DFT results

Compound; Space group; Functional; Remark; Result
CsO3Cl; R3m; SevenNet-0 (machine-learned potential); -; "unit cell volume (hexagonal axes) 320.5 Å³; number of atoms in the cell 15; volume per atom 21.37 Å³"
rock-salt ScS; Fm-3m; rev-vdW-DF2; -; "volume of the unit cell 139.8 Å³; number of formula units Z 4; volume per atom 17.47 Å³"
trigonal MnAs2O6; No. 162; SevenNet-0 (machine-learned potential); -; "unit cell volume 99.08 Å³; number of formula units Z 1"
monoclinic RbMnCl4; No. 6; PBE; -; volume of the conventional unit cell (Z = 3) 521.6 Å³
CO2; Pbcn; PET-MAD-S 1.6+D3(BJ) (machine-learned potential); -; "volume of the conventional unit cell 174.1 Å³; number of atoms in the cell 12; volume per atom 14.50 Å³"
monoclinic NaNi(SO4)F; No. 15; r²SCAN+U; -; "unit cell volume 362.6 Å³; number of atoms in the cell 32; volume per atom 11.33 Å³"
La2NiPtBi2; P-4m2; LDA; -; volume of the conventional unit cell (Z = 1) 151.0 Å³
triclinic YPSe3; No. 2; r²SCAN+rVV10; -; conventional cell volume (Z = 4) 511.8 Å³
Cs2NpBr6; Fm-3m; MS-PBEl; doubtful: the cells may be in different spin or electronic states, so their differences needn't come from the stated change; volume of the conventional unit cell (Z = 4) 1593 Å³
rhombohedral TiGeO4; No. 166; r2SCAN; -; "volume of the unit cell (hexagonal axes) 814.5 Å³; number of formula units Z 6"
trigonal CaLaO2; No. 164; r2SCAN; -; "cell volume V 154.8 Å³; number of formula units Z 2"
hexagonal Ta6FeP2; No. 189; HSE06; -; "unit cell volume 139.6 Å³; number of formula units Z 1"
tetragonal Ta6Nb4O7; No. 123; r2SCAN; -; volume of the unit cell (Z = 1) 225.8 Å³
rhombohedral Ni3O8; No. 148; MACE-MPA-0 (machine-learned potential); -; volume of the unit cell (hexagonal axes, 33 atoms) 317.7 Å³
orthorhombic Ba2Pd5Cu5; No. 47; r2SCAN; -; "unit cell volume 214.6 Å³; number of formula units Z 1"
tetragonal Zn2SeS; No. 115; HSE06; -; "cell volume 86.04 Å³; number of formula units Z 1"